Computed values

According to r²SCAN+rVV10, Rb2Na2ThTe4 (space group C2/m) has an electron effective mass m* of 0.79 m₀.

According to r²SCAN+rVV10, Sb-Se glass (41 at.% Se, balance Sb) (remark: a learned potential made the glass; this method failed its lab check; its conductivities tend to be low) has an Allen-Feldman thermal conductivity at 600 K of 0.162 W m-1 K-1.